Q: What does HSE06 give for a neutral S vacancy (V_S) (site 2 of 5) in CdHg3ZnS5 (space group Cm) (30-atom cell, from the pure elements) (remark: doubtful: it includes the strain energy of another functional's geometry)?
A: The defect formation energy is 1.75 eV.